At the r²SCAN+rVV10 level, Cs3Ag2Br7 (I4/mmm) shows an interband contribution to ε_2 at 3 eV of 0.05 and an interband contribution to ε_2 at 5 eV of 0.67.
At the DFT-r2SCAN level, ScRuIn₅ (P4/mmm, #123) shows an interband contribution to ε_2 at 0.5 eV of 61, an interband contribution to ε_2 at 0.75 eV of 27, an interband contribution to ε_2 at 1 eV of 23, an interband contribution to ε_2 at 1.25 eV of 26, an interband contribution to ε_2 at 1.5 eV of 21 and an interband contribution to ε_2 at 2 eV of 21.